formula; space group; system; theory; result
zinc blende MgSe; F-43m, cubic; oxygen replacing selenium; r2SCAN+rVV10 with HSE06 band edges; "zero-phonon line energy E_ZPL for capture of an electron by the defect with charge +1 3.34 eV; Franck-Condon shift dFC for capture of an electron by a center of charge +1 0.49 eV; average vibrational quantum for electron capture by a centre of charge +1 31 meV; lower limit of the Huang-Rhys parameter for electron capture at q = +1 15.7; classical barrier for nonradiative electron capture in the +1 charge state 4.15 eV; free-to-bound emission peak (radiative electron capture, initial q = +1) 2.85 eV"
Bi(TeO3)I; P2_1/c, monoclinic; (110) surface, O-terminated, with O (out of TeO2), Te, TeO (out of TeO2) and O beneath; r2SCAN+rVV10; shift of the outer O atoms toward the vacuum, relative to the slab midplane -0.18 angstrom